Computed values

The (10-10) surface of phenacite-type Ge3N4 (13.9 Å thin film) was studied in LAK (remark: doubtful: it includes the strain energy of another functional's geometry), where its surface energy equals 1.97 J/m². HfZrIr4Ga2 in Cmmm was studied in OFR2, where its energy of formation equals -0.83 eV per atom. Within DFT (r2SCAN), a-Ta0.38Ti0.37Ni0.25 (remark: a learned potential made the glass) is found to have a density of 10.6 g/cm³. Ag3Au12Sn in P4/mmm was studied in DFT (r2SCAN), where its permittivity at 633 nm (ε1) equals -13 and its permittivity at 633 nm (ε2) equals 5.6. CeFe2SiC in Cmcm was studied in DFT (r2SCAN), where its volume equals 14.2 Å³ per atom. Sr2Cu2SeSF2 in P4mm was studied in DFT (r2SCAN), where its largest Pockels coefficient equals 0.79 pm/V, its largest n3r equals 8.40 pm/V and its largest n3r over the permittivity along the field equals 0.64 pm/V. Ca7MnN6 in Pbcn was studied in DFT (r2SCAN), where its mean Bader charge (Ca) equals 1.39 e, its mean Bader charge (Mn) equals 1.40 e and its mean Bader charge (N) equals -1.85 e. Cr5RhIr6 in Immm was studied in DFT (r2SCAN), where its field gradient Vzz (Rh) equals 3.70 ×10²¹ V/m² and its field gradient's asymmetry (Rh) equals 0.58. Within r²SCAN+rVV10 with HSE06 band edges, gold(001) in contact with strontium oxide (001) is found to have an electron barrier of 2.96 eV. C13H16N2O3Pd in P-1 was studied in r²SCAN+rVV10, where its nearest neighbours (N–H) equals 1.03 Å, its nearest neighbours (H–C) equals 1.08 Å, its nearest neighbours (N–C) equals 1.15 Å, its nearest neighbours (C–O) equals 1.24 Å, its nearest neighbours (C–C) equals 1.38 Å and its nearest neighbours (Pd–C) equals 1.96 Å. Within HSE06 + spin-orbit coupling, RuGa2 in Fddd is found to have a undoped Seebeck coefficient (a, 600 K) of 445 μV/K, a undoped Seebeck coefficient (a, 900 K) of 302 μV/K, a undoped Seebeck coefficient (b, 600 K) of 310 μV/K, a undoped Seebeck coefficient (b, 900 K) of 207 μV/K, a undoped Seebeck coefficient (c, 600 K) of 296 μV/K and a undoped Seebeck coefficient (c, 900 K) of 204 μV/K. Within hybrid DFT (HSE06), Ge7Si9 in Cm is found to have a theoretical widest gap near the Fermi level of 1.070 eV and a theoretical gap between filled and empty levels of 1.070 eV. Within hybrid DFT (HSE06), GdPuSe2 in R-3m is found to have a theoretical band gap of 0.00 eV. Hg8SeTe7 in R3m was studied in hybrid DFT (HSE06) (remark: doubtful: it includes the strain energy of another functional's geometry), where its energy of formation equals -0.28 eV per atom. Within r²SCAN+rVV10, strontium indate (100) grown on erbium oxyselenide (0001) is found to have a work of separation of 1.61 J/m², a shortest distance across of 2.04 Å and an interface dipole of -0.138 eV. KFeF4 in Pnma was studied in r²SCAN+U shifted to the HSE06 gap, where its refractive index at 589 nm (along a) equals 1.52, its refractive index at 589 nm (along b) equals 1.49 and its refractive index at 589 nm (along c) equals 1.50. Within DFT (r2SCAN), CaAu11Ga in C2/m is found to have a nearest neighbours (Au–Ga) of 2.55 Å, a nearest neighbours (Au–Au) of 2.74 Å and a nearest neighbours (Ca–Au) of 3.32 Å. Within DFT (r2SCAN), ThCr2Si2-type RbCo2Se2 in I4/mmm is found to have a shear modulus of 26.4 GPa, a Young's modulus of 65.1 GPa, a Poisson ratio of 0.23, a density of 5.46 g/cm³, a hydrostatic bulk modulus of 40.1 GPa and a universal anisotropy index of 0.17. Within DFT (r2SCAN), Li2PdGe in F-43m is found to have a net moment of 0.00 μB per atom. A dilute Ta solute on W's site in W2C in Pbcn was studied in DFT (r2SCAN) (remark: with a chemical potential of 0.0 eV for the replaced atom), where its heat of solution from its element equals -1.17 eV. Within hybrid DFT (HSE06), InNbSeS in P3m1 is found to have a theoretical band gap of 0.00 eV. Within DFT (r2SCAN), Sc5Ga2Te in I4/mcm is found to have an electrons outside the atoms per formula unit of 0.24. Within DFT (r2SCAN), Mg2SiSe4 in Fd-3m (under 1.5 GPa pressure) is found to have a volume of 21.7 Å³ per atom. Within hybrid DFT (HSE06), Na at the Sr position (Na_Sr) (10-fold site) in palmierite-type Sr3V2O8 (on 1 of 6 sublattice sites) (remark: doubtful) is found to have a net spin moment of the cell of 0.500 μB and a largest spin moment on one atom of 0.210 μB.